| Crystal | Symmetry | Method | Result |
|---|---|---|---|
| rhombohedral La-Y-Mg-Au compound LaYMg2Au4 | R-3m | r²SCAN | number of electrons in occupied 5d states per La atom 2.5; DOS-weighted average of E − EF over occupied La 5d states -2.38 eV; number of electrons in occupied 4f states per La atom 0.2; DOS-weighted average of E − EF over occupied La 4f states -2.35 eV; number of electrons in occupied 4d states per Y atom 2.4; DOS-weighted average of E − EF over occupied Y 4d states -2.76 eV |
| monoclinic C1 Cl18 Tl4 Zr6 | C2/m | r2SCAN+rVV10 | number of electrons in occupied 6s states per Tl atom 2.0; thallium 6s band centre (filled states only, valence band top at zero) -4.44 eV; number of electrons in occupied 6p states per Tl atom 0.7; number of electrons in occupied 4d states per Zr atom 2.8; number of electrons in occupied 2p states per C atom 3.2; carbon 2p band centre (filled states only, valence band top at zero) -3.17 eV |
| monoclinic C6H4Br2O2S | Cc | r2SCAN+rVV10 | number of electrons in occupied 3p states per S atom 3.7; sulfur 3p band centre (filled states only, valence band top at zero) -4.05 eV; number of electrons in occupied 4p states per Br atom 5.0; bromine 4p band centre (filled states only, valence band top at zero) -3.27 eV |
| rhombohedral lithium osmium oxide Li6OsO6 | R-3 | r²SCAN | number of electrons in occupied 5d states per Os atom 5.1; osmium 5d band centre (filled states only, valence band top at zero) -5.39 eV; number of electrons in occupied 2p states per O atom 5.1; oxygen 2p band centre (filled states only, valence band top at zero) -3.47 eV |
| rhombohedral Y-Zr-Co compound YZr2Co9 | R-3m | r²SCAN | number of electrons in occupied 4d states per Y atom 2.4; DOS-weighted average of E − EF over occupied Y 4d states -2.81 eV; number of electrons in occupied 4d states per Zr atom 3.2; DOS-weighted average of E − EF over occupied Zr 4d states -2.62 eV; number of electrons in occupied 3d states per Co atom 7.8; DOS-weighted average of E − EF over occupied Co 3d states -2.60 eV |
| orthorhombic sodium indium tin chloride Na2InSnCl5 | Cmc21 | r2SCAN+rVV10 | number of electrons in occupied 5s states per In atom 1.9; indium 5s band centre (filled states only, valence band top at zero) -2.15 eV; number of electrons in occupied 5p states per In atom 0.8; number of electrons in occupied 5s states per Sn atom 1.9; tin 5s band centre (filled states only, valence band top at zero) -5.04 eV; number of electrons in occupied 5p states per Sn atom 1.4 |
| monoclinic C5H5CuN6O | P21/c | r2SCAN+rVV10 | number of electrons in occupied 2p states per N atom 3.4; nitrogen 2p band centre (filled states only, valence band top at zero) -6.52 eV; number of electrons in occupied 1s states per H atom 0.5; hydrogen 1s band centre (filled states only, valence band top at zero) -8.42 eV |
| hexagonal V-W-Pd compound VWPd6 | P-6m2 | r²SCAN | number of electrons in occupied 3d states per V atom 3.7; DOS-weighted average of E − EF over occupied V 3d states -2.02 eV; number of electrons in occupied 5d states per W atom 4.7; DOS-weighted average of E − EF over occupied W 5d states -3.25 eV; number of electrons in occupied 4d states per Pd atom 9.2; DOS-weighted average of E − EF over occupied Pd 4d states -3.55 eV |
| Sc4Pd2CuGa | R-3m | r²SCAN | number of electrons in occupied 4s states per Ga atom 1.3; DOS-weighted average of E − EF over occupied Ga 4s states -6.55 eV; number of electrons in occupied 4p states per Ga atom 2.8; DOS-weighted average of E − EF over occupied Ga 4p states -2.35 eV |
| rhombohedral calcium mercury aluminum bromide CaHgAl2Br8 | R-3 | r2SCAN+rVV10 | number of electrons in occupied 5d states per Hg atom 10; mercury 5d band centre (filled states only, valence band top at zero) -3.88 eV; number of electrons in occupied 3p states per Al atom 1.5; number of electrons in occupied 4p states per Br atom 5.5; bromine 4p band centre (filled states only, valence band top at zero) -3.00 eV |
| orthorhombic cesium uranium vanadium oxide Cs4U2V2O13 | Pmmn | r²SCAN | number of electrons in occupied 3d states per V atom 3.0; vanadium 3d band centre (filled states only, valence band top at zero) -3.57 eV; number of electrons in occupied 2p states per O atom 4.7; oxygen 2p band centre (filled states only, valence band top at zero) -2.35 eV |
| tetragonal magnesium silver antimonide (MgAgSb) | I-4c2 | r²SCAN | number of electrons in occupied 4d states per Ag atom 9.9; silver 4d band centre (filled states only, valence band top at zero) -5.47 eV; number of electrons in occupied 5s states per Sb atom 1.8; antimony 5s band centre (filled states only, valence band top at zero) -9.64 eV; number of electrons in occupied 5p states per Sb atom 4.5; antimony 5p band centre (filled states only, valence band top at zero) -2.90 eV |
| Rb2BaPbBr6 | P21/c | r2SCAN+rVV10 | number of electrons in occupied 4p states per Rb atom 6.0; rubidium 4p band centre (filled states only, valence band top at zero) -9.36 eV; number of electrons in occupied 5p states per Ba atom 6.0; barium 5p band centre (filled states only, valence band top at zero) -11.39 eV; number of electrons in occupied 6s states per Pb atom 2.0; lead 6s band centre (filled states only, valence band top at zero) -6.07 eV |
| triclinic Rb1 Sb2 Te4 | P-1 | r2SCAN+rVV10 | number of electrons in occupied 4p states per Rb atom 6.0; rubidium 4p band centre (filled states only, valence band top at zero) -11.49 eV; number of electrons in occupied 5s states per Sb atom 1.9; antimony 5s band centre (filled states only, valence band top at zero) -8.95 eV; number of electrons in occupied 5p states per Sb atom 2.8; number of electrons in occupied 5s states per Te atom 1.9 |
| orthorhombic Ca5 O14 Te3 | Cmce | r²SCAN | number of electrons in occupied 5s states per Te atom 0.7; tellurium 5s band centre (filled states only, valence band top at zero) -9.48 eV; number of electrons in occupied 5p states per Te atom 1.2; tellurium 5p band centre (filled states only, valence band top at zero) -5.48 eV; number of electrons in occupied 2p states per O atom 5.2; oxygen 2p band centre (filled states only, valence band top at zero) -2.33 eV |
| orthorhombic vanadium gallium silicide V12Ga3Si | Pmmm | r²SCAN | number of electrons in occupied 3d states per V atom 4.0; DOS-weighted average of E − EF over occupied V 3d states -1.51 eV; number of electrons in occupied 4s states per Ga atom 1.2; DOS-weighted average of E − EF over occupied Ga 4s states -7.29 eV; number of electrons in occupied 4p states per Ga atom 2.8; DOS-weighted average of E − EF over occupied Ga 4p states -2.83 eV |
| BiMg2O4 | C2/m | r²SCAN | number of electrons in occupied 6s states per Bi atom 1.5; DOS-weighted average of E − EF over occupied Bi 6s states -9.29 eV; number of electrons in occupied 6p states per Bi atom 1.2; DOS-weighted average of E − EF over occupied Bi 6p states -5.14 eV; number of electrons in occupied 2p states per O atom 5.2; DOS-weighted average of E − EF over occupied O 2p states -3.48 eV |
| monoclinic Ge3 P3 Rb2 | C2/m | r2SCAN+rVV10 | number of electrons in occupied 4p states per Rb atom 6.0; rubidium 4p band centre (filled states only, valence band top at zero) -11.75 eV; number of electrons in occupied 4s states per Ge atom 1.4; germanium 4s band centre (filled states only, valence band top at zero) -8.46 eV; number of electrons in occupied 4p states per Ge atom 2.6; number of electrons in occupied 3p states per P atom 3.8 |
| Sc6C3S2 | C2/m | r²SCAN | number of electrons in occupied 3d states per Sc atom 1.8; DOS-weighted average of E − EF over occupied Sc 3d states -2.93 eV; number of electrons in occupied 2p states per C atom 3.5; DOS-weighted average of E − EF over occupied C 2p states -2.30 eV; number of electrons in occupied 3p states per S atom 4.8; DOS-weighted average of E − EF over occupied S 3p states -4.80 eV |
| hexagonal Ta-Mn-Sn compound Ta6MnSn2 | P-62m | r²SCAN | number of electrons in occupied 5d states per Ta atom 4.1; DOS-weighted average of E − EF over occupied Ta 5d states -2.27 eV; number of electrons in occupied 3d states per Mn atom 5.8; DOS-weighted average of E − EF over occupied Mn 3d states -2.25 eV; number of electrons in occupied 5s states per Sn atom 1.2; DOS-weighted average of E − EF over occupied Sn 5s states -8.78 eV |
| monoclinic Ag5 F2 Se1 | Cm | r²SCAN | number of electrons in occupied 4d states per Ag atom 9.9; DOS-weighted average of E − EF over occupied Ag 4d states -3.99 eV; number of electrons in occupied 4p states per Se atom 4.7; DOS-weighted average of E − EF over occupied Se 4p states -3.51 eV; number of electrons in occupied 2p states per F atom 5.7; DOS-weighted average of E − EF over occupied F 2p states -4.66 eV |
| orthorhombic Au1 Ca1 Se1 Te2 Y1 | Cmcm | r2SCAN+rVV10 | number of electrons in occupied 4d states per Y atom 1.9; number of electrons in occupied 5d states per Au atom 9.7; gold 5d band centre (filled states only, valence band top at zero) -4.36 eV; number of electrons in occupied 5s states per Te atom 1.8; tellurium 5s band centre (filled states only, valence band top at zero) -11.24 eV; number of electrons in occupied 5p states per Te atom 4.8 |
| trigonal rubidium hexafluorogermanate (Rb2GeF6) | P-3m1 | r²SCAN | number of electrons in occupied 4p states per Rb atom 6.0; rubidium 4p band centre (filled states only, valence band top at zero) -6.34 eV; number of electrons in occupied 4s states per Ge atom 0.5; germanium 4s band centre (filled states only, valence band top at zero) -6.02 eV; number of electrons in occupied 4p states per Ge atom 0.7; germanium 4p band centre (filled states only, valence band top at zero) -3.28 eV |
| orthorhombic lanthanum copper indium selenide La2CuInSe5 | Pnma | r²SCAN | number of electrons in occupied 5d states per La atom 1.8; number of electrons in occupied 4f states per La atom 0.2; lanthanum 4f band centre (filled states only, valence band top at zero) -1.80 eV; number of electrons in occupied 3d states per Cu atom 9.7; copper 3d band centre (filled states only, valence band top at zero) -1.99 eV; number of electrons in occupied 5s states per In atom 1.0 |
| half-Heusler HfPtGe | - | r²SCAN | number of electrons in occupied 5d states per Hf atom 2.9; hafnium 5d band centre (filled states only, valence band top at zero) -2.74 eV; number of electrons in occupied 5d states per Pt atom 8.8; platinum 5d band centre (filled states only, valence band top at zero) -4.27 eV; number of electrons in occupied 4s states per Ge atom 1.4; germanium 4s band centre (filled states only, valence band top at zero) -8.84 eV |
| tetragonal In-Ga-Sn compound In9Ga2Sn | P4/mmm | r²SCAN | number of electrons in occupied 5s states per In atom 1.3; DOS-weighted average of E − EF over occupied In 5s states -4.56 eV; number of electrons in occupied 5p states per In atom 1.7; DOS-weighted average of E − EF over occupied In 5p states -3.86 eV; number of electrons in occupied 4s states per Ga atom 1.4; DOS-weighted average of E − EF over occupied Ga 4s states -4.92 eV |
| orthorhombic barium silver germanide Ba3Ag2Ge3 | Cmcm | r²SCAN | number of electrons in occupied 5p states per Ba atom 6.0; DOS-weighted average of E − EF over occupied Ba 5p states -13.69 eV; number of electrons in occupied 4d states per Ag atom 9.8; DOS-weighted average of E − EF over occupied Ag 4d states -4.84 eV; number of electrons in occupied 4s states per Ge atom 1.6; DOS-weighted average of E − EF over occupied Ge 4s states -7.91 eV |
| tetragonal Rh-Sn compound RhSn2 | I4/mcm | r²SCAN | number of electrons in occupied 4d states per Rh atom 8.5; DOS-weighted average of E − EF over occupied Rh 4d states -2.80 eV; number of electrons in occupied 5s states per Sn atom 1.4; DOS-weighted average of E − EF over occupied Sn 5s states -7.44 eV; number of electrons in occupied 5p states per Sn atom 2.4; DOS-weighted average of E − EF over occupied Sn 5p states -3.84 eV |
| tetragonal Br5 Mo1 O1 Rb2 | I4mm | r2SCAN+U+rVV10 | number of electrons in occupied 4p states per Br atom 5.5; bromine 4p band centre (filled states only, valence band top at zero) -1.75 eV |
| monoclinic C2 N1 Sc6 Se3 | C2/m | r²SCAN | number of electrons in occupied 4p states per Se atom 4.7; DOS-weighted average of E − EF over occupied Se 4p states -4.26 eV |